Simulation summary

With RPBE, we obtain for the (110) surface plane of Tl$_{2}$LaCa (space group Fm$\bar{3}$m) an E$_{ad}$ of N using RPBE of -0.16 eV.
Calculations on Nb3Tc (space group P4/mmm) with RPBE yield an E$_{ad}$ of N using RPBE of -1.65 eV.